DFT results

Compound, Symmetry, Theory, Re(ε) at 633 nm, Imaginary part of the dielectric function at 633 nm
Zn-Ga-Sn compound Zn2Ga5Sn, Immm, DFT-r2SCAN, -48, 31
Y2ScRhGa3Sn2, Amm2, DFT-r2SCAN, 9.4, 21
Ca2ScRh5Si2 (calcium scandium rhodium silicide), P4/mbm, DFT-r2SCAN, -2.1, 14
Sr6IrPt, Amm2, r²SCAN+rVV10, -3.7, 11
LaAu2InGe, P4/nmm, DFT-r2SCAN, 3.1, 18
Zn-In-Ga compound Zn2InGa6, P4/mmm, DFT-r2SCAN, -53, 24
Hf-Ta-Al compound Hf2TaAl, P4/mmm, DFT-r2SCAN, 0.55, 22
Nb5GaGe2, I4/mcm, DFT-r2SCAN, 4.8, 21
Y3Al4Ge2 (yttrium aluminum germanide), C2/m, DFT-r2SCAN, -0.55, 26
ScPd5Se, P4/mmm, DFT-r2SCAN, -1.5, 24
Ag-Au-Bi compound Ag5Au2Bi, Immm, DFT-r2SCAN, -17, 15
Np-Al compound NpAl3, Pm-3m, DFT-r2SCAN, 4.8, 24